Compound & Space group & Theory & Remark & Result \\
\hline
hexagonal Mn$_6$Pd$_5$Al$_7$ & P$\bar{6}$2m & r2SCAN & the magnetic order is undecided & magnetic moment 23.52 μB/formula unit \\
ullmannite-type IrSbSe & P213 & r2SCAN+rVV10 & - & net moment per formula unit 0.00 μB \\
NbTeF2 & P-1 & r2SCAN+rVV10 & - & magnetic moment 0.00 μB/formula unit \\
CdSnSb2 & I-42d & r2SCAN & - & net magnetic moment 0.00 μB/formula unit \\